orthorhombic SrCaMgSbAs (space group Cmc2₁), V_As center by DFT-HSE06 -> transition level above valence band (+2/+1) 0.19 eV, transition level below conduction band (+2/+1) 1.37 eV, transition level above valence band (+1/0) 1.29 eV, transition level below conduction band (+1/0) 0.27 eV
tetragonal Ti₄CoAg (space group P4/mmm) by DFT-r2SCAN -> volume 15.8 Å³/atom